With r2SCAN+rVV10, we obtain for AsI3F6 in P-1, No. 2 an average As Bader charge of 3.25 e, an average I Bader charge of 0.32 e and an average F Bader charge of -0.70 e. Calculations on Ca2LaSc in P4mm with r2SCAN yield an average Ca Bader charge of 0.85 e and an average La Bader charge of -0.42 e. Calculations on Ti2Mn6Ca7SrO20 in P1, No. 1 with r2SCAN+U yield an average Sr Bader charge of 1.59 e, an average Ca Bader charge of 1.59 e, an average Mn Bader charge of 1.65 e, an average Ti Bader charge of 2.22 e and an average O Bader charge of -1.35 e. With r2SCAN, we obtain for Er2Se3O9 in P-1, No. 2 an average Er Bader charge of 2.30 e, an average Se Bader charge of 2.09 e and an average O Bader charge of -1.21 e.